Simulation summary

According to r²SCAN, CuPd4Y2P3 (P-4m2, tetragonal) has an ε″ (interband, 0.5 eV) of 56, an ε″ (interband, 0.75 eV) of 42, an ε″ (interband, 1 eV) of 28, an ε″ (interband, 1.25 eV) of 19, an ε″ (interband, 1.5 eV) of 17 and an ε″ (interband, 2 eV) of 14.
According to r²SCAN+rVV10, AuSbTe (C2/c, monoclinic) (T = 300 K) has a median vg (heat carriers, lowest-κ direction) of 0.83 km s⁻¹ and a median τ of heat-carrying phonons along the direction of lowest κ of 22 ps.
According to r²SCAN, CoPt4Cu5 (P-1) has a Co-site μ_spin magnitude (incl. SOC) of 2.25 Bohr magnetons and a net μ_spin (SOC) of 2.75 μB per formula unit.
According to r²SCAN, AuAg2Ca3 (Cmmm, orthorhombic) has a color coordinate L* of 81, a redness (a*) of -2, a CIE 1976 b* coordinate of 7 and a CIE 1976 a,b chroma of 7.